DFT results

MgRh2SnO6 (R3) by r2SCAN (remark: signs depend on the cell's orientation) → e$_{11}$ -0.02 C m⁻², e$_{14}$ -0.01 C m⁻², e$_{15}$ -0.36 C m⁻², e$_{22}$ -0.28 C m⁻², e$_{31}$ -0.28 C m⁻², e$_{33}$ 0.39 C m⁻²
Na$_{2}$Co(HPO$_{3}$)$_{2}$ (P2$_{1}$2$_{1}$2$_{1}$) by r²SCAN+U and HSE06 (remark: signs depend on the cell's orientation) → e$_{14}$ 0.06 C m⁻², e$_{25}$ 0.04 C m⁻², e$_{36}$ 0.00 C m⁻²
ZnScGaO$_{4}$ (R3m) by r2SCAN (remark: signs depend on the cell's orientation) → e$_{15}$ 0.26 C m⁻², e$_{22}$ 0.28 C m⁻², e$_{31}$ 0.18 C m⁻², e$_{33}$ -0.46 C m⁻²
Sc3GaO6 (Cmc21) by r2SCAN (remark: signs depend on the cell's orientation) → e$_{15}$ 0.38 C m⁻², e$_{24}$ 0.58 C m⁻², e$_{31}$ -0.07 C m⁻², e$_{32}$ -0.06 C m⁻², e$_{33}$ 0.54 C m⁻²
CuMnInTe$_{3}$ (Cm) by r²SCAN+rVV10 and PBEsol+U (remark: signs depend on the cell's orientation) → e$_{11}$ -0.03 C m⁻², e$_{12}$ -0.03 C m⁻², e$_{13}$ 0.01 C m⁻², e$_{15}$ 0.04 C m⁻², e$_{24}$ 0.01 C m⁻², e$_{26}$ -0.02 C m⁻²
Sr$_{3}$ZrV$_{2}$O$_{9}$ (C2) by r²SCAN+U and HSE06 (remark: signs depend on the cell's orientation) → e$_{34}$ -1.28 C m⁻², e$_{36}$ -0.76 C m⁻²
chalcopyrite MgSnSb$_{2}$ by r²SCAN+rVV10 and r²SCAN (remark: signs depend on the cell's orientation) → e$_{14}$ 0.04 C m⁻², e$_{36}$ -0.01 C m⁻²